## 2H-MoSeS, Ho-on-Mo substitution, in the growth environment that most promotes this defect
r²SCAN+rVV10 with HSE06 band edges results
remark: further charges may be stable
formation energy in the +1 charge state with the Fermi level at the valence band maximum: 4.46 eV
formation energy in the -1 charge state with the Fermi level at the valence band maximum: 4.12 eV

## molybdenum oxide MoO3 [Pna21], H at an interstitial site, in the growth environment that most promotes this defect
r²SCAN with HSE06 band edges results
formation energy in the +1 charge state with the Fermi level at the valence band maximum: -2.16 eV
formation energy in the 0 charge state with the Fermi level at the valence band maximum: 0.90 eV

## cadmium zinc telluride CdZnTe2 [P3m1], N-on-Te substitution, 1b site at fractional coordinates 1/3, 2/3, 0.85, optimal growth conditions for forming this defect
r²SCAN+rVV10 with HSE06 band edges results
formation energy in the 0 charge state with the Fermi level at the valence band maximum: 2.82 eV
formation energy in the -1 charge state with the Fermi level at the valence band maximum: 2.90 eV

## CuAl3P2Se2 [P-4m2], Mg on Cu's site, in the growth that favours it most
r²SCAN with HSE06 band edges results
formation energy in the +1 charge state with the Fermi level at the valence band maximum: -0.35 eV
formation energy in the 0 charge state with the Fermi level at the valence band maximum: 1.47 eV